Computed values

Calculations on C₁₈H₂₀CuN₂O₄ (space group P1̄) with r2SCAN+rVV10 yield an elastic stiffness C24 of 0.0 GPa, an elastic stiffness C25 of -2.4 GPa, an elastic stiffness C26 of -0.2 GPa, an elastic stiffness C34 of 6.1 GPa, an elastic stiffness C35 of 1.6 GPa and an elastic stiffness C36 of 0.0 GPa.
With r2SCAN meta-GGA, we obtain for Hf₂Zr₃Ni₂ (space group C2/m) an elastic stiffness C11 of 172 GPa, an elastic stiffness C12 of 82.4 GPa, an elastic stiffness C13 of 94.0 GPa, an elastic stiffness C22 of 187 GPa, an elastic stiffness C23 of 81.4 GPa and an elastic stiffness C33 of 184 GPa.
Calculations on Cs₂KInBr₆ (space group P2₁/c) with r2SCAN+rVV10 yield an elastic stiffness C11 of 21.3 GPa, an elastic stiffness C12 of 18.1 GPa, an elastic stiffness C13 of 15.4 GPa, an elastic stiffness C22 of 22.7 GPa, an elastic stiffness C23 of 10.8 GPa and an elastic stiffness C33 of 32.0 GPa.
With r2SCAN+U+rVV10, we obtain for CsW3Br3Cl4 (space group P-31c) an elastic stiffness C11 of 26.3 GPa, an elastic stiffness C12 of 10.3 GPa, an elastic stiffness C13 of 10.5 GPa, an elastic stiffness C33 of 20.5 GPa, an elastic stiffness C44 of 8.3 GPa and an elastic stiffness C15 of 4.4 GPa.
With r2SCAN meta-GGA, we obtain for Cs₂Li₂GeO₄ (space group P1̄) an elastic stiffness C24 of -2.5 GPa, an elastic stiffness C25 of -1.1 GPa, an elastic stiffness C26 of -1.8 GPa, an elastic stiffness C34 of 3.4 GPa, an elastic stiffness C35 of 6.2 GPa and an elastic stiffness C36 of -3.9 GPa.
Calculations on Ni2In-type SrF₂ with r2SCAN meta-GGA (remark: elastically unstable) yield an elastic stiffness C11 of 117 GPa, an elastic stiffness C12 of 144 GPa, an elastic stiffness C13 of 43.2 GPa, an elastic stiffness C33 of 74.6 GPa and an elastic stiffness C44 of 38.8 GPa.
Calculations on Ag₂SbTe₂ (space group P1̄) with r2SCAN+rVV10 yield an elastic stiffness C44 of 15.0 GPa, an elastic stiffness C55 of 17.0 GPa, an elastic stiffness C66 of 9.2 GPa, an elastic stiffness C14 of -7.5 GPa, an elastic stiffness C15 of -6.7 GPa and an elastic stiffness C16 of 2.2 GPa.
Calculations on CaNi₂O₄ (space group P1̄) with r2SCAN+U yield an elastic stiffness C45 of -1.5 GPa, an elastic stiffness C46 of -4.3 GPa and an elastic stiffness C56 of -9.7 GPa.
Calculations on RhIrP₆ (space group C2/m) with r2SCAN meta-GGA yield an elastic stiffness C44 of 118 GPa, an elastic stiffness C55 of 120 GPa, an elastic stiffness C66 of 115 GPa, an elastic stiffness C15 of -0.4 GPa, an elastic stiffness C25 of 0.0 GPa and an elastic stiffness C35 of 0.4 GPa.
Calculations on MnSn₄Se₅ (space group I4) with r2SCAN+rVV10 yield an elastic stiffness C11 of 108 GPa, an elastic stiffness C12 of 22.6 GPa, an elastic stiffness C13 of 5.5 GPa, an elastic stiffness C33 of 73.0 GPa, an elastic stiffness C44 of 9.8 GPa and an elastic stiffness C66 of 28.9 GPa.
With r2SCAN meta-GGA, we obtain for CaRhPdAl₅ (space group Imm2) an elastic stiffness C44 of 36.0 GPa, an elastic stiffness C55 of 47.3 GPa and an elastic stiffness C66 of 53.9 GPa.
Calculations on Cs₂NaAl₃F₁₂ (space group R3̄m) with r2SCAN meta-GGA yield an elastic stiffness C11 of 131 GPa, an elastic stiffness C12 of 38.7 GPa, an elastic stiffness C13 of 27.3 GPa, an elastic stiffness C33 of 70.7 GPa, an elastic stiffness C44 of 14.7 GPa and an elastic stiffness C14 of 2.7 GPa.